{"compound": "metamunirite (NaVO3)", "method": "r2SCAN+rVV10", "volume of the unit cell [Å³]": 265.4, "number of atoms in the cell": 20}
{"compound": "hexagonal WSi2", "method": "DFT-HSE06", "volume of the conventional unit cell (Z = 3) [Å³]": 119.6}
{"compound": "V3Ga", "space_group": "#194", "method": "HISS", "cell volume V [Å³]": 107.4, "number of atoms in the cell": 8}
{"compound": "CoPdAgIn", "space_group": "#47", "method": "DFT-r2SCAN", "conventional cell volume [Å³]": 64.34, "number of atoms in the cell": 4}
{"compound": "HfZrTi2Ge4Si4", "space_group": "C222", "method": "CHGNet 0.3.0 (machine-learned potential)", "unit cell volume [Å³]": 397.4, "number of formula units Z": 2, "volume per atom [Å³]": 16.56}
{"compound": "Laves phase CsBi2", "space_group": "#227", "method": "DFT-r2SCAN", "conventional cell volume [Å³]": 937.0, "number of atoms in the cell": 24, "volume per atom [Å³]": 39.04}
{"compound": "Nb3Zn2", "space_group": "#139", "method": "DFT-PBEsol", "volume of the unit cell [Å³]": 163.4, "number of formula units Z": 2}
{"compound": "LiCa2Mg", "space_group": "Fm-3m", "method": "DFT-PBE", "volume of the unit cell [Å³]": 502.9, "number of formula units Z": 4, "volume per atom [Å³]": 31.43}
{"compound": "WTiS2Se2", "space_group": "#156", "method": "GFN1-xTB (tight binding)", "remark": "doubtful: it relaxed to a cell whose proportions differ from the given one's by over 8%", "conventional cell volume (Z = 1) [Å³]": 106.1}
{"compound": "CsPH2", "space_group": "#44", "method": "DFT-r2SCAN", "cell volume (8 atoms) [Å³]": 215.0}
{"compound": "chalcopyrite CuGaS2", "space_group": "I-42d", "method": "DFT-PBEsol", "unit cell volume [Å³]": 297.5, "number of formula units Z": 4, "volume per atom [Å³]": 18.60}
{"compound": "KTmGeCl6", "space_group": "#149", "method": "r2SCAN+rVV10", "conventional cell volume (Z = 1) [Å³]": 264.1}
{"compound": "Ag2HgSiSe3S", "space_group": "#8", "method": "DFT-HSE06", "volume of the conventional unit cell (16 atoms) [Å³]": 401.8}
{"compound": "Pb2CdS3", "space_group": "#71", "method": "SevenNet-0 (machine-learned potential)", "cell volume V (Z = 2) [Å³]": 299.8, "volume per atom [Å³]": 24.98}
{"compound": "Sn3Ge2Si3", "space_group": "P3m1", "method": "GFN1-xTB (tight binding)", "cell volume [Å³]": 210.5, "number of atoms in the cell": 8}
{"compound": "SrGeP2", "space_group": "#122", "method": "r2SCAN+rVV10", "volume of the unit cell (16 atoms) [Å³]": 382.7}
{"compound": "NbW2", "space_group": "#164", "method": "MACE-MPA-0 (machine-learned potential)", "volume of the unit cell (3 atoms) [Å³]": 51.40, "volume per atom [Å³]": 17.13}
{"compound": "Sc3Rh4Al", "space_group": "#166", "method": "DFT-r2SCAN", "volume of the unit cell (hexagonal axes, 24 atoms) [Å³]": 375.8}
{"compound": "CuMgNiCoSe4", "space_group": "#156", "method": "r2SCAN+rVV10", "unit cell volume [Å³]": 1528, "number of atoms in the cell": 80}
{"compound": "SrMnRhP2", "space_group": "#119", "method": "PET-OMat-S (machine-learned potential)", "unit cell volume [Å³]": 179.1, "number of formula units Z": 2}
{"compound": "Fe5Co2Ni5", "space_group": "#12", "method": "EAM (force field)", "unit-cell volume (24 atoms) [Å³]": 270.1}
{"compound": "zinc-blende AlP", "space_group": "F-43m", "method": "DFT-PBE", "unit cell volume [Å³]": 166.9, "number of atoms in the cell": 8, "volume per atom [Å³]": 20.86}
{"compound": "In2AlGa3Sb6", "space_group": "#1", "method": "SOGGA11", "cell volume [Å³]": 373.7, "number of atoms in the cell": 12, "volume per atom [Å³]": 31.14}
{"compound": "Sc7Co2S2", "space_group": "#44", "method": "DFT-PBEsol", "conventional cell volume (Z = 2) [Å³]": 390.7}
{"compound": "CdHgSeTe", "space_group": "#156", "method": "Stillinger-Weber (force field)", "unit cell volume [Å³]": 123.6, "number of formula units Z": 1}
{"compound": "WMo2Se6", "space_group": "#63", "method": "r2SCAN+D4", "unit cell volume [Å³]": 749.5, "number of atoms in the cell": 36, "volume per atom [Å³]": 20.82}
{"compound": "KAs4O6Cl", "space_group": "P6/mmm", "method": "PET-OMat-S (machine-learned potential)", "cell volume V (12 atoms) [Å³]": 228.7}
{"compound": "Sr3Ti2O6", "space_group": "#139", "method": "r2SCAN+rVV10", "unit cell volume [Å³]": 303.8, "number of atoms in the cell": 22, "volume per atom [Å³]": 13.81}
{"compound": "MgHg4Zn3Te8", "space_group": "#156", "method": "DFT-HSE06", "unit cell volume [Å³]": 523.6, "number of formula units Z": 1}
{"compound": "Pb3AsPO8", "space_group": "#160", "method": "rev-vdW-DF2", "unit cell volume (hexagonal axes) [Å³]": 551.8, "number of formula units Z": 3}
{"compound": "Sr2Al3Ge", "space_group": "Pmm2", "method": "DFT-HSE06", "unit-cell volume (Z = 1) [Å³]": 161.4}
{"compound": "Cs4Ti2S5", "space_group": "#8", "method": "DFT-PBEsol", "cell volume V [Å³]": 866.7, "number of formula units Z": 2}